DFT results

compound & space group & system & functional & remark & result \\
\hline
Ca2Pt4Si3Sb & P-4m2 & - & r²SCAN & - & Re(ε) at 633 nm -10; imaginary permittivity ε″ at 633 nm 13 \\
Y4ZnAl & P4/mmm & - & r²SCAN & - & density of states at the Fermi energy 0.57 per eV per atom \\
orthorhombic KCuO2(110) with a trigonal Ta2C(0001) overlayer & - & - & r²SCAN+rVV10 with HSE06 band edges & this method failed a lab check: a barrier's change between two metals on one substrate & electron Schottky barrier 0.490 eV; hole Schottky barrier 2.45 eV \\
L21 TaCo2Ga & - & (110) face, 6.2 Å film & GGA-PBEsol & - & avg. NN distance r_NN 2.464 Å; slab thickness between the outermost nuclei 4.400 Å; shortest interatomic distance 2.420 Å \\
Sc2Zr2O7 & Fd-3m & (331) face & r²SCAN & - & E_surf 0.54 J/m² \\
AcPdAs & P63/mmc & - & r²SCAN & - & average volume per atom 24.2 Å³ per atom \\
CHF2KO4S2 & P21/c & - & r²SCAN+rVV10 & - & average electron effective mass 8.50 m₀ \\
LaMgPd & P-62m & - & r²SCAN & - & elastic compliance sum S11 + S12 at 0 K 16.5 1/TPa; 0 K compliance matrix element S13 -9.95 1/TPa; 0 K compliance matrix element S33 23.2 1/TPa \\
In3Ga2P3As2 & Imm2 & -1% biaxial strain in the (001) plane & HSE & without LO-TO splitting & ω_max(Γ) 356 cm⁻¹ \\
Sr3GeO5 & P4/ncc & at 300 K & r²SCAN & - & κ_ph 2.3 W m⁻¹ K⁻¹; isotopically pure κ_ph 2.3 W m⁻¹ K⁻¹; κ_lat (grain size 100 nm) 2.0 W m⁻¹ K⁻¹; lattice thermal diffusivity 1.1 mm²/s; isochoric heat capacity Cv 2.21 MJ/(m³ K); anharmonic linewidth/frequency (heat-capacity-weighted, %) 3.5 \\
FeHP2O7 & P21/c & - & r²SCAN+U & - & formation energy -2.13 eV/atom \\
FrK4Br5 & Immm & - & r²SCAN+rVV10 & - & b-axis hole effective mass 0.34 m₀; hole eff. mass (a direction) 32 m₀ \\
C14H4N2O8Zn2 & P42/mnm & - & r²SCAN+rVV10 & - & mass per unit volume 1.54 g/cc \\
ordered Mg0.25Hg0.25Zn0.5S & I-42m & electrons & r²SCAN + spin-orbit coupling & - & maximum PF/τ at room temperature 1.8 ×10¹⁰ W/(m K² s); maximum PF/τ at 600 K 5.0 ×10¹⁰ W/(m K² s); maximum PF/τ at 900 K 8.8 ×10¹⁰ W/(m K² s) \\
BaCoO2 & P3121 & (01-12) surface, ending in O over O and Co & r²SCAN+U & - & O surface-atom displacement along the outward normal, referenced to the slab center -0.33 Å \\
In6GaBi2 & - & (001) film, about 8 Å thick (on the ordered crystal's own axes), with Sn for the outermost In & GGA-PBEsol & - & avg. NN distance r_NN 2.991 Å; thickness d from the bottommost to the topmost atom 5.021 Å; shortest interatomic distance between a substituted site and the remainder of the film 2.933 Å \\
BaBiOsO6 & P312 & - & r²SCAN & - & osmium site moment 0.53 μ_B \\
Co5MnSe8 & F-43m & - & r²SCAN shifted to the HSE06 gap & - & coefficient of direct absorption for 589 nm light 44 per μm; theoretical maximum power conversion efficiency of a 0.5 μm thick solar cell from direct absorption 15.1 % \\
Ba2MgTe2F2 & P-4m2 & - & GGA-PBEsol & without LO-TO splitting & ω_max(Γ) 306 cm⁻¹ \\
FeNbF6 & Fm-3m & - & r²SCAN & - & largest on-site spin moment 3.696 μ_B \\
CmHI2 & R3m & - & r²SCAN+rVV10 & - & electron DOS mass m_de 23 m₀; N_c at room temperature 2.7e+21 cm⁻³; energy offset of the next same-spin conduction band 0.00 eV; effective mass of a hole (m*_h) 1.3 m₀; hole density-of-states effective mass 1.7 m₀; effective density of states for holes at room temperature 5.7e+19 cm⁻³ \\
Sc2Ni3P4 & P-4m2 & - & r²SCAN & - & shortest Ni–P distance 2.18 Å; shortest P–P bond length 2.20 Å; shortest Sc–P distance 2.82 Å \\
CoIrSi & P4/nmm & - & HSE & - & calculated bandgap 0.00 eV \\
WSi3 gate on ZrO2 & - & - & r²SCAN & a learned potential made the glass & Φ_m of the separated electrode 4.69 eV; W_sep (unrelaxed) 1.88 J/m² \\
AgRuTeO6 & P-31c & at 600 K & r²SCAN & - & grain-interior phonon thermal conductivity parallel to a at 100 nm grain size 3.3 W m⁻¹ K⁻¹; grain-interior phonon thermal conductivity parallel to b at 100 nm grain size 3.3 W m⁻¹ K⁻¹; intragranular κ_lat along the c axis (grain size 100 nm) 0.81 W m⁻¹ K⁻¹ \\
Ba2In2Sn2P & C2/m & - & r²SCAN & - & stiffness coefficient c46 3.4 GPa \\
zinc-blende ZnTe(110) deposited on cubic BaZrO3(110) & - & - & r²SCAN+rVV10 with HSE06 band edges & - & band offset VBM(ZnTe) − VBM(BaZrO3) 3.19 eV; band offset CBM(ZnTe) − CBM(BaZrO3) 0.549 eV \\
PdPt3Ga2 & Pmc21 & - & r²SCAN & - & density of states at the Fermi energy 0.41 per eV per atom \\
cubic TiW(110) [bcc (110)]/orthorhombic BaSiN2(010) & - & - & r²SCAN+rVV10 & - & shortest nearest-neighbor distance across the interface 3.56 Å; interface dipole potential step ΔV 2.75 eV \\
cubic HfN(100)/monoclinic TaON(11-1) & - & - & r²SCAN+rVV10 & this method failed a lab check: work of separation & work per unit area to separate the interface into two free surfaces 2.09 J/m² \\
CuGaTeSe & I212121 & - & r²SCAN+rVV10 & - & shear modulus μ 29.5 GPa; Young's modulus E 76.7 GPa; Poisson's coefficient ν 0.30; mass per unit volume 5.84 g/cc; bulk modulus of elasticity 64.1 GPa; elastic anisotropy (universal index) 0.76 \\
Cr3W6Ta2 & C2/m & - & vdW-DF-C09 & - & D(E) averaged from about 0.4 eV below to about 0.4 eV above E_F 0.611 states/eV per atom \\